First-principles data

Task: estimate the DFT-r2SCAN result for ClF₄K (I4/mcm).
Answer: E_g (r2SCAN, no SOC) 4.01 eV

Task: estimate the DFT-r2SCAN result for AsPRu (Pmn2₁).
Answer: E_g (r2SCAN, no SOC) 0.60 eV
Experiment gives AsPRu (phase not stated) an optical gap of 0.8 eV (298 K, approximate, sintered powder, diffuse reflectance).

Task: estimate the DFT-r2SCAN result for Ge₂Nb₂Ru₃ (R3m).
Answer: E_g (r2SCAN, no SOC) 0.27 eV

Task: estimate the DFT-r2SCAN result for CaI₈Na₆ (Fm3̄m).
Answer: E_g (r2SCAN, no SOC) 4.63 eV

Task: estimate the DFT-r2SCAN result for C9H14ClNO6 (C2/c).
Answer: E_g (r2SCAN, no SOC) 3.47 eV

Q: What does DFT-r2SCAN give for C₁₅H₁₁BF₂N₂ (C2/c)?
A: The E_g (r2SCAN, no SOC) is 1.85 eV.

Task: estimate the DFT-r2SCAN result for C₁₀H₁₄FN₅O₅ (P2₁).
Answer: E_g (r2SCAN, no SOC) 4.05 eV

Task: estimate the DFT-r2SCAN result for TaF5 (Pnma).
Answer: E_g (r2SCAN, no SOC) 6.54 eV

Task: estimate the DFT-r2SCAN result for As₃LaS₆ (P2₁/m).
Answer: E_g (r2SCAN, no SOC) 0.93 eV

Task: estimate the DFT-r2SCAN result for double perovskite Cl₆Cs₂CuSb.
Answer: E_g (r2SCAN, no SOC) 0.84 eV
Measurements on Cl6Cs2CuSb (double perovskite, Fm-3m) find an optical gap of 1.5 eV (film, 298 K, direct, UV-Vis Tauc plot).

Q: What does DFT-r2SCAN give for Hf2Ni2GaSb (I-42d)?
A: The E_g (r2SCAN, no SOC) is 0.58 eV.

Q: What does DFT-r2SCAN give for NbRaRbS₄ (P2₁/m)?
A: The E_g (r2SCAN, no SOC) is 2.63 eV.

Q: What does DFT-r2SCAN give for CsLaO₆Se₂ (C2/c)?
A: The E_g (r2SCAN, no SOC) is 4.50 eV.

Task: estimate the DFT-r2SCAN result for BaBeS₂ (Ama2).
Answer: E_g (r2SCAN, no SOC) 3.21 eV

Task: estimate the DFT-r2SCAN result for Cs2Li3GaS4 (Ibam).
Answer: E_g (r2SCAN, no SOC) 3.77 eV

Task: estimate the DFT-r2SCAN result for In₂Li₃O₆Sc (C2/m).
Answer: E_g (r2SCAN, no SOC) 3.70 eV

Q: What does DFT-r2SCAN give for CuInMo₂O₈ (C2/c)?
A: The E_g (r2SCAN, no SOC) is 0.54 eV.

Task: estimate the DFT-r2SCAN result for ordered Ba₀.₇₅Ca₀.₂₅O (Amm2).
Answer: E_g (r2SCAN, no SOC) 2.78 eV

Task: estimate the DFT-r2SCAN result for BaF₂O₇Si₂Y₂ (P1̄).
Answer: E_g (r2SCAN, no SOC) 5.86 eV

Task: estimate the DFT-r2SCAN result for Cs4HCl2F (P2/m).
Answer: E_g (r2SCAN, no SOC) 3.77 eV

Q: What does DFT-r2SCAN give for Ca₂Cl₇CsRb₂ (I4/mmm)?
A: The E_g (r2SCAN, no SOC) is 5.84 eV.